| crystal | space group | theory | result |
|---|---|---|---|
| orthorhombic Ba2BeAs2 | No. 36 | r²SCAN | volume of the unit cell (20 atoms) 616.4 Å³ |
| trigonal SrLaPt2Ga2 | No. 164 | r2SCAN+SOC | volume of the unit cell 140.7 Å³; number of atoms in the cell 6 |